Simulation summary

formula & symmetry & method & result \\
\hline
wurtzite MgTe & P63mc & r2SCAN+rVV10 and r2SCAN & electron Frohlich coupling 0.540; electron polaron binding 20 meV; electron polaron mass 0.21 m_e; hole Frohlich coupling 1.31; hole polaron binding 48 meV; hole polaron mass 2.0 m_e \\
rhombohedral RhBO3 & #167 & DFT-r2SCAN & electron Frohlich coupling 0.464; electron polaron binding 46 meV; mean longitudinal polar phonon 99 meV \\
orthorhombic Li2PdP2O7 & #74 & DFT-r2SCAN & electron Frohlich coupling 4.57; mean longitudinal polar phonon 85 meV \\
monoclinic Ho(OH)2Cl & #11 & r2SCAN+rVV10 and r2SCAN & electron Frohlich coupling 3.37; electron polaron binding 168 meV; electron polaron mass 2.1 m_e; hole Frohlich coupling 4.45; hole polaron binding 226 meV; mean longitudinal polar phonon 47 meV \\
KPrPdO3 & C2/m & DFT-r2SCAN & electron Frohlich coupling 2.31; electron polaron binding 111 meV; electron polaron mass 1.3 m_e; mean longitudinal polar phonon 46 meV \\
1:2 ordered perovskite barium calcium tantalate & - & DFT-r2SCAN & electron Frohlich coupling 2.90; electron polaron binding 186 meV; electron polaron mass 1.4 m_e; hole Frohlich coupling 4.82; hole polaron binding 319 meV; hole polaron mass 8.2 m_e \\
cubic ordered AlSb0.25As0.75 & #215 & r2SCAN+rVV10 and r2SCAN & electron Frohlich coupling 0.155; electron polaron binding 7.3 meV; electron polaron mass 0.22 m_e; hole Frohlich coupling 0.245; hole polaron binding 12 meV; hole polaron mass 0.52 m_e \\
rhombohedral CaHfO3 (calcium hafnate) & #148 & DFT-r2SCAN & electron Frohlich coupling 1.95; electron polaron binding 151 meV; electron polaron mass 0.80 m_e; mean longitudinal polar phonon 76 meV \\
Ba2MgSb2 & Ibam & r2SCAN+rVV10 and r2SCAN & electron Frohlich coupling 1.10; electron polaron binding 19 meV; electron polaron mass 0.48 m_e; hole Frohlich coupling 1.05; hole polaron binding 18 meV; hole polaron mass 0.46 m_e \\
perovskite calcium zirconium sulfide & #62 & DFT-r2SCAN & electron Frohlich coupling 1.40; electron polaron binding 56 meV; electron polaron mass 0.67 m_e; hole Frohlich coupling 1.35; hole polaron binding 54 meV; hole polaron mass 0.58 m_e \\
rhombohedral RbClO3 (rubidium chlorate) & #160 & DFT-r2SCAN & electron Frohlich coupling 6.54; hole Frohlich coupling 10.7; mean longitudinal polar phonon 26 meV \\
wurtzite-derived orthorhombic zinc tin nitride & #33 & DFT-r2SCAN & electron Frohlich coupling 0.198; electron polaron binding 15 meV; electron polaron mass 0.079 m_e; hole Frohlich coupling 0.845; hole polaron binding 63 meV; hole polaron mass 1.6 m_e \\
monoclinic K2NdP5O15 & #9 & DFT-r2SCAN & electron Frohlich coupling 3.73; electron polaron binding 180 meV; electron polaron mass 1.3 m_e; mean longitudinal polar phonon 46 meV \\
monoclinic Ge2OF5 & #12 & DFT-r2SCAN & electron Frohlich coupling 4.57; electron polaron binding 217 meV; electron polaron mass 1.9 m_e; hole Frohlich coupling 10.8; mean longitudinal polar phonon 44 meV \\
tetragonal strontium carbide & - & DFT-r2SCAN & electron Frohlich coupling 2.45; electron polaron binding 107 meV; electron polaron mass 0.82 m_e; hole Frohlich coupling 5.98; mean longitudinal polar phonon 42 meV \\
hexagonal BaSn3O4 & #190 & DFT-r2SCAN & electron Frohlich coupling 1.42; electron polaron binding 67 meV; electron polaron mass 0.74 m_e; hole Frohlich coupling 1.88; hole polaron binding 89 meV; hole polaron mass 1.6 m_e \\
half-Heusler ErPtSb & - & DFT-r2SCAN & electron Frohlich coupling 0.023; electron polaron binding 0.41 meV; electron polaron mass 0.042 m_e; hole Frohlich coupling 0.055; hole polaron binding 0.95 meV; hole polaron mass 0.23 m_e \\
hexagonal Li2BaSiO4 (lithium barium orthosilicate) & #185 & DFT-r2SCAN & electron Frohlich coupling 3.53; electron polaron binding 165 meV; electron polaron mass 1.1 m_e; mean longitudinal polar phonon 44 meV \\
monoclinic Ca4Ta2O9 & #14 & DFT-r2SCAN & electron Frohlich coupling 3.37; electron polaron binding 244 meV; mean longitudinal polar phonon 69 meV \\
AgCuGa2Se4 & I-4 & DFT-r2SCAN & electron Frohlich coupling 0.161; electron polaron binding 4.6 meV; electron polaron mass 0.085 m_e; hole Frohlich coupling 0.379; hole polaron binding 11 meV; mean longitudinal polar phonon 28 meV \\
CuAu-ordered In0.5Al0.5As & #115 & r2SCAN+rVV10 and r2SCAN & electron Frohlich coupling 0.126; electron polaron binding 4.3 meV; electron polaron mass 0.093 m_e; hole Frohlich coupling 0.248; hole polaron binding 8.4 meV; hole polaron mass 0.39 m_e \\
rhombohedral Mg2AlSbO6 & #146 & DFT-r2SCAN & electron Frohlich coupling 1.63; electron polaron binding 146 meV; electron polaron mass 0.58 m_e; hole Frohlich coupling 4.77; hole polaron binding 451 meV; mean longitudinal polar phonon 88 meV \\
AgZn3GaS5 & P1 & DFT-r2SCAN & electron Frohlich coupling 0.495; electron polaron binding 20 meV; electron polaron mass 0.21 m_e; hole Frohlich coupling 1.32; hole polaron binding 54 meV; mean longitudinal polar phonon 40 meV \\
triclinic Ba2LaGaSe5 & #2 & r2SCAN+rVV10 and r2SCAN & electron Frohlich coupling 2.01; electron polaron binding 44 meV; electron polaron mass 0.92 m_e; hole Frohlich coupling 2.40; hole polaron binding 54 meV; hole polaron mass 1.5 m_e \\
Tm2CdS4 thiospinel & - & DFT-r2SCAN & electron Frohlich coupling 1.03; electron polaron binding 37 meV; electron polaron mass 0.31 m_e; hole Frohlich coupling 1.98; hole polaron binding 73 meV; hole polaron mass 1.6 m_e \\
rhombohedral Ag3Bi3SnS8 & #166 & DFT-r2SCAN & electron Frohlich coupling 1.26; electron polaron binding 32 meV; electron polaron mass 0.91 m_e; hole Frohlich coupling 0.954; hole polaron binding 25 meV; hole polaron mass 0.43 m_e \\
tetragonal Cs2Pb(NO3)2Cl2 & #141 & DFT-r2SCAN & electron Frohlich coupling 16.7; hole Frohlich coupling 4.83; hole polaron binding 123 meV; mean longitudinal polar phonon 24 meV \\
tetragonal SrS3 (strontium trisulfide) & #113 & DFT-r2SCAN & electron Frohlich coupling 2.25; electron polaron binding 53 meV; hole Frohlich coupling 4.35; hole polaron binding 105 meV; mean longitudinal polar phonon 23 meV \\
triclinic SbPS & #1 & r2SCAN+rVV10 and r2SCAN & electron Frohlich coupling 0.296; electron polaron binding 8.0 meV; electron polaron mass 0.36 m_e; hole Frohlich coupling 0.294; hole polaron binding 8.0 meV; hole polaron mass 0.44 m_e \\
In2O3 & Pbca & DFT-r2SCAN & electron Frohlich coupling 0.877; electron polaron binding 58 meV; electron polaron mass 0.22 m_e; mean longitudinal polar phonon 66 meV \\
PS3F & Pc & r2SCAN+rVV10 and r2SCAN & electron Frohlich coupling 1.16; electron polaron binding 51 meV; electron polaron mass 2.1 m_e; hole Frohlich coupling 1.04; hole polaron binding 45 meV; hole polaron mass 1.8 m_e \\
rhombohedral Y2ScInS6 & #146 & DFT-r2SCAN & electron Frohlich coupling 1.90; electron polaron binding 78 meV; electron polaron mass 1.4 m_e; hole Frohlich coupling 1.76; hole polaron binding 72 meV \\